Simulation summary

At the r2SCAN with HSE06 band edges level, V on Sc's site in BaSc2Si3O10 (P21/m) (in the growth that favours it most) (remark: further charges may be stable) shows a formation energy at the VBM for charge state +2 of -3.37 eV, a formation energy at the VBM for charge state +1 of -1.99 eV, a formation energy at the VBM for charge state 0 of 0.46 eV and a formation energy at the VBM for charge state -1 of 4.94 eV. According to r2SCAN+rVV10, GeSb$_{2}$Se$_{4}$ (R3m) has a VB1–VB2 splitting of 0.62 eV.